K2Mn3F8 [Cmmm] was studied in r2SCAN+U, where its B0 equals 69 GPa.